First-principles data

tetragonal Zr12InAl3 [P4/mmm, tetragonal] / DFT (r2SCAN) / superconducting gap 0.11 meV / London penetration depth 69 nm / coherence length 490 nm / Sommerfeld coefficient with phonon enhancement 37 mJ/(K² mol of formula units) / states of both spins at Fermi level 0.68 per eV per atom / plasma energy 3.4 eV
L12 Pt3Zn [Pm-3m, cubic] / PBEsol + SOC / superconducting gap 0.31 meV / gap spread 47 % / London penetration depth 48 nm / coherence length 150 nm / Sommerfeld coefficient with phonon enhancement 19 mJ/(K² mol of formula units) / states of both spins at Fermi level 1.23 per eV per atom
cubic SrYRh4 [F-43m, cubic] / DFT (r2SCAN) / superconducting gap 0.073 meV / London penetration depth 53 nm / coherence length 940 nm / Sommerfeld coefficient with phonon enhancement 13 mJ/(K² mol of formula units) / states of both spins at Fermi level 0.64 per eV per atom / plasma energy 4.5 eV